Simulation summary

r2SCAN + SOC gives holes in cubic CdCsCl3 a 600 K Seebeck coefficient when doped to 1e+18 carriers per cubic centimeter of 717 μV K⁻¹, a 600 K Seebeck coefficient when doped to 1e+19 carriers per cubic centimeter of 519 μV K⁻¹, a 600 K Seebeck coefficient when doped to 1e+20 carriers per cubic centimeter of 321 μV K⁻¹ and a 600 K Seebeck coefficient when doped to 1e+21 carriers per cubic centimeter of 130 μV K⁻¹.

HSE06 + SOC predicts that electrons in Ge2Sb2Se5 (space group P-3m1, #164) has a 600 K Seebeck coefficient when doped to 1e+18 carriers per cubic centimeter of -12 μV K⁻¹, a 600 K Seebeck coefficient when doped to 1e+19 carriers per cubic centimeter of -20 μV K⁻¹, a 600 K Seebeck coefficient when doped to 1e+20 carriers per cubic centimeter of -84 μV K⁻¹ and a 600 K Seebeck coefficient when doped to 1e+21 carriers per cubic centimeter of -56 μV K⁻¹.

HSE06 + SOC predicts that holes in AlInCu2Te4 (space group I-4, #82) has a 600 K Seebeck coefficient when doped to 1e+18 carriers per cubic centimeter of 549 μV K⁻¹, a 600 K Seebeck coefficient when doped to 1e+19 carriers per cubic centimeter of 353 μV K⁻¹, a 600 K Seebeck coefficient when doped to 1e+20 carriers per cubic centimeter of 173 μV K⁻¹ and a 600 K Seebeck coefficient when doped to 1e+21 carriers per cubic centimeter of 63 μV K⁻¹.

r2SCAN + SOC predicts that holes in SiTe (space group Cmc21, #36) (remark: The undoped crystal's own electrons and holes change the coefficient by 10 μV/K or more up to 10¹⁸ per cm³ at 600 K and up to 10¹⁹ at 900 K, and the second set's often at heavier doping and lower temperature too. Those values, of which some even have their sign reversed, hang on the gap, and on giving electrons and holes the same relaxation time. r2SCAN usually makes a gap too narrow. HSE06 gives these bands a gap of 0.91 eV) has a 600 K Seebeck coefficient when doped to 1e+18 carriers per cubic centimeter of 530 μV K⁻¹, a 600 K Seebeck coefficient when doped to 1e+19 carriers per cubic centimeter of 483 μV K⁻¹, a 600 K Seebeck coefficient when doped to 1e+20 carriers per cubic centimeter of 292 μV K⁻¹ and a 600 K Seebeck coefficient when doped to 1e+21 carriers per cubic centimeter of 119 μV K⁻¹.

HSE06 + SOC predicts that holes in RhSO4F (space group P-1, #2) has a 600 K Seebeck coefficient when doped to 1e+18 carriers per cubic centimeter of 785 μV K⁻¹, a 600 K Seebeck coefficient when doped to 1e+19 carriers per cubic centimeter of 587 μV K⁻¹, a 600 K Seebeck coefficient when doped to 1e+20 carriers per cubic centimeter of 389 μV K⁻¹ and a 600 K Seebeck coefficient when doped to 1e+21 carriers per cubic centimeter of 195 μV K⁻¹.

r2SCAN + SOC gives electrons in SrTeO4 (space group Pbcn, #60) a 600 K Seebeck coefficient when doped to 1e+18 carriers per cubic centimeter of -511 μV K⁻¹, a 600 K Seebeck coefficient when doped to 1e+19 carriers per cubic centimeter of -315 μV K⁻¹, a 600 K Seebeck coefficient when doped to 1e+20 carriers per cubic centimeter of -138 μV K⁻¹ and a 600 K Seebeck coefficient when doped to 1e+21 carriers per cubic centimeter of -36 μV K⁻¹.

HSE06 + SOC gives electrons in PdK3H5 (space group P4/mbm, #127) a 600 K Seebeck coefficient when doped to 1e+18 carriers per cubic centimeter of -678 μV K⁻¹, a 600 K Seebeck coefficient when doped to 1e+19 carriers per cubic centimeter of -481 μV K⁻¹, a 600 K Seebeck coefficient when doped to 1e+20 carriers per cubic centimeter of -291 μV K⁻¹ and a 600 K Seebeck coefficient when doped to 1e+21 carriers per cubic centimeter of -135 μV K⁻¹.

r2SCAN + SOC gives holes in Ag2Te (space group P212121, #19) (remark: The undoped crystal's own electrons and holes change the coefficient by 10 μV/K or more up to 10²⁰ per cm³ at 300 K, up to 10²⁰ at 600 K and up to 10²⁰ at 900 K, and the second set's often at heavier doping and lower temperature too. Those values, of which some even have their sign reversed, hang on the overlap, and on giving electrons and holes the same relaxation time. r2SCAN can close a real gap. HSE06 gives these bands no gap) a 600 K Seebeck coefficient when doped to 1e+18 carriers per cubic centimeter of -5 μV K⁻¹, a 600 K Seebeck coefficient when doped to 1e+19 carriers per cubic centimeter of 5 μV K⁻¹, a 600 K Seebeck coefficient when doped to 1e+20 carriers per cubic centimeter of 61 μV K⁻¹ and a 600 K Seebeck coefficient when doped to 1e+21 carriers per cubic centimeter of 67 μV K⁻¹.

r2SCAN + SOC predicts that holes in Zr2MgO5 (space group Cmcm, #63) has a 600 K Seebeck coefficient when doped to 1e+18 carriers per cubic centimeter of 777 μV K⁻¹, a 600 K Seebeck coefficient when doped to 1e+19 carriers per cubic centimeter of 578 μV K⁻¹, a 600 K Seebeck coefficient when doped to 1e+20 carriers per cubic centimeter of 381 μV K⁻¹ and a 600 K Seebeck coefficient when doped to 1e+21 carriers per cubic centimeter of 195 μV K⁻¹.

r2SCAN + SOC gives holes in MoY2O6 (space group C2/c, #15) a 600 K Seebeck coefficient when doped to 1e+18 carriers per cubic centimeter of 687 μV K⁻¹, a 600 K Seebeck coefficient when doped to 1e+19 carriers per cubic centimeter of 489 μV K⁻¹, a 600 K Seebeck coefficient when doped to 1e+20 carriers per cubic centimeter of 288 μV K⁻¹ and a 600 K Seebeck coefficient when doped to 1e+21 carriers per cubic centimeter of 76 μV K⁻¹.

r2SCAN + SOC gives electrons in Zr2NiRuSb2 (space group I-42d) (remark: The undoped crystal's own electrons and holes change the coefficient by 10 μV/K or more up to 10¹⁸ per cm³ at 600 K and up to 10¹⁹ at 900 K, and the second set's often at heavier doping and lower temperature too. Those values hang on the gap, and on giving electrons and holes the same relaxation time. HSE06 gives these bands a gap of 0.83 eV) a 600 K Seebeck coefficient when doped to 1e+18 carriers per cubic centimeter of -565 μV K⁻¹, a 600 K Seebeck coefficient when doped to 1e+19 carriers per cubic centimeter of -416 μV K⁻¹, a 600 K Seebeck coefficient when doped to 1e+20 carriers per cubic centimeter of -226 μV K⁻¹ and a 600 K Seebeck coefficient when doped to 1e+21 carriers per cubic centimeter of -76 μV K⁻¹.

HSE06 + SOC predicts that holes in BaMg2P2O8 (space group R-3, #148) has a 600 K Seebeck coefficient when doped to 1e+18 carriers per cubic centimeter of 800 μV K⁻¹, a 600 K Seebeck coefficient when doped to 1e+19 carriers per cubic centimeter of 602 μV K⁻¹, a 600 K Seebeck coefficient when doped to 1e+20 carriers per cubic centimeter of 404 μV K⁻¹ and a 600 K Seebeck coefficient when doped to 1e+21 carriers per cubic centimeter of 212 μV K⁻¹.

r2SCAN + SOC gives holes in La3TaO7 (space group Cmmm) a 600 K Seebeck coefficient when doped to 1e+18 carriers per cubic centimeter of 794 μV K⁻¹, a 600 K Seebeck coefficient when doped to 1e+19 carriers per cubic centimeter of 596 μV K⁻¹, a 600 K Seebeck coefficient when doped to 1e+20 carriers per cubic centimeter of 398 μV K⁻¹ and a 600 K Seebeck coefficient when doped to 1e+21 carriers per cubic centimeter of 204 μV K⁻¹.

HSE06 + SOC gives electrons in Sn2Cd2SbP3 (space group C2, #5) a 600 K Seebeck coefficient when doped to 1e+18 carriers per cubic centimeter of -260 μV K⁻¹ and a 600 K Seebeck coefficient when doped to 1e+19 carriers per cubic centimeter of -106 μV K⁻¹.

HSE06 + SOC gives holes in MgHg2Cd2Te5 (space group I-4m2) a 600 K Seebeck coefficient when doped to 1e+18 carriers per cubic centimeter of 556 μV K⁻¹, a 600 K Seebeck coefficient when doped to 1e+19 carriers per cubic centimeter of 360 μV K⁻¹, a 600 K Seebeck coefficient when doped to 1e+20 carriers per cubic centimeter of 177 μV K⁻¹ and a 600 K Seebeck coefficient when doped to 1e+21 carriers per cubic centimeter of 52 μV K⁻¹.

r2SCAN + SOC gives holes in ZrScCuS4 (space group Imma, #74) (remark: The undoped crystal's own electrons and holes change the coefficient by 10 μV/K or more up to 10¹⁹ per cm³ at 300 K, up to 10²⁰ at 600 K and up to 10²⁰ at 900 K, and the second set's often at heavier doping and lower temperature too. Those values, of which some even have their sign reversed, hang on the gap, and on giving electrons and holes the same relaxation time. r2SCAN usually makes a gap too narrow. HSE06 gives these bands a gap of 0.74 eV) a 600 K Seebeck coefficient when doped to 1e+18 carriers per cubic centimeter of -12 μV K⁻¹, a 600 K Seebeck coefficient when doped to 1e+19 carriers per cubic centimeter of 79 μV K⁻¹, a 600 K Seebeck coefficient when doped to 1e+20 carriers per cubic centimeter of 232 μV K⁻¹ and a 600 K Seebeck coefficient when doped to 1e+21 carriers per cubic centimeter of 94 μV K⁻¹.

HSE06 + SOC gives holes in InBi3Ag4S8 (space group R-3m, #166) a 600 K Seebeck coefficient when doped to 1e+18 carriers per cubic centimeter of 33 μV K⁻¹, a 600 K Seebeck coefficient when doped to 1e+19 carriers per cubic centimeter of 117 μV K⁻¹, a 600 K Seebeck coefficient when doped to 1e+20 carriers per cubic centimeter of 225 μV K⁻¹ and a 600 K Seebeck coefficient when doped to 1e+21 carriers per cubic centimeter of 114 μV K⁻¹.

r2SCAN + SOC predicts that holes in TaP (space group I41md, #109) (remark: The undoped crystal's own electrons and holes change the coefficient by 10 μV/K or more up to 10²⁰ per cm³ at 300 K, up to 10²⁰ at 600 K and up to 10²¹ at 900 K, and the second set's often at heavier doping and lower temperature too. Those values, of which some even have their sign reversed, hang on the overlap, and on giving electrons and holes the same relaxation time. r2SCAN can close a real gap. HSE06 gives these bands no gap) has a 600 K Seebeck coefficient when doped to 1e+18 carriers per cubic centimeter of -19 μV K⁻¹, a 600 K Seebeck coefficient when doped to 1e+19 carriers per cubic centimeter of -15 μV K⁻¹, a 600 K Seebeck coefficient when doped to 1e+20 carriers per cubic centimeter of 27 μV K⁻¹ and a 600 K Seebeck coefficient when doped to 1e+21 carriers per cubic centimeter of 56 μV K⁻¹.

r2SCAN + SOC gives electrons in CuAgSr2O4 (space group P4/mmm, #123) (remark: The undoped crystal's own electrons and holes change the coefficient by 10 μV/K or more up to 10²¹ per cm³ at 300 K, up to 10²¹ at 600 K and up to 10²¹ at 900 K, and the second set's often at heavier doping and lower temperature too. Those values, of which some even have their sign reversed, hang on the overlap, and on giving electrons and holes the same relaxation time. r2SCAN can close a real gap. HSE06 gives these bands no gap) a 600 K Seebeck coefficient when doped to 1e+18 carriers per cubic centimeter of 13 μV K⁻¹, a 600 K Seebeck coefficient when doped to 1e+19 carriers per cubic centimeter of 13 μV K⁻¹, a 600 K Seebeck coefficient when doped to 1e+20 carriers per cubic centimeter of 13 μV K⁻¹ and a 600 K Seebeck coefficient when doped to 1e+21 carriers per cubic centimeter of 16 μV K⁻¹.

r2SCAN + SOC predicts that holes in MgHgTe2 (space group Pmn21) (remark: The undoped crystal's own electrons and holes change the coefficient by 10 μV/K or more up to 10¹⁸ per cm³ at 900 K, and the second set's often at heavier doping and lower temperature too. Those values hang on the gap, and on giving electrons and holes the same relaxation time. r2SCAN usually makes a gap too narrow. HSE06 gives these bands a gap of 1.14 eV) has a 600 K Seebeck coefficient when doped to 1e+18 carriers per cubic centimeter of 577 μV K⁻¹, a 600 K Seebeck coefficient when doped to 1e+19 carriers per cubic centimeter of 381 μV K⁻¹, a 600 K Seebeck coefficient when doped to 1e+20 carriers per cubic centimeter of 197 μV K⁻¹ and a 600 K Seebeck coefficient when doped to 1e+21 carriers per cubic centimeter of 54 μV K⁻¹.

HSE06 + SOC gives electrons in HfMg6S8 (space group Fm-3m, #225) a 600 K Seebeck coefficient when doped to 1e+18 carriers per cubic centimeter of -720 μV K⁻¹, a 600 K Seebeck coefficient when doped to 1e+19 carriers per cubic centimeter of -522 μV K⁻¹, a 600 K Seebeck coefficient when doped to 1e+20 carriers per cubic centimeter of -324 μV K⁻¹ and a 600 K Seebeck coefficient when doped to 1e+21 carriers per cubic centimeter of -133 μV K⁻¹.

r2SCAN + SOC predicts that electrons in elpasolite LaNaCs2Cl6 (remark: The electrons are so heavy that they may hop rather than move in bands, which the calculation assumes) has a 600 K Seebeck coefficient when doped to 1e+20 carriers per cubic centimeter of -531 μV K⁻¹.

HSE06 + SOC gives electrons in Rb2H3PO8Se (space group Pc, #7) a 600 K Seebeck coefficient when doped to 1e+18 carriers per cubic centimeter of -520 μV K⁻¹, a 600 K Seebeck coefficient when doped to 1e+19 carriers per cubic centimeter of -324 μV K⁻¹, a 600 K Seebeck coefficient when doped to 1e+20 carriers per cubic centimeter of -145 μV K⁻¹ and a 600 K Seebeck coefficient when doped to 1e+21 carriers per cubic centimeter of -33 μV K⁻¹.

r2SCAN + SOC predicts that electrons in Mg2B24C (space group P-4n2, #118) has a 600 K Seebeck coefficient when doped to 1e+18 carriers per cubic centimeter of -556 μV K⁻¹, a 600 K Seebeck coefficient when doped to 1e+19 carriers per cubic centimeter of -360 μV K⁻¹, a 600 K Seebeck coefficient when doped to 1e+20 carriers per cubic centimeter of -181 μV K⁻¹ and a 600 K Seebeck coefficient when doped to 1e+21 carriers per cubic centimeter of -74 μV K⁻¹.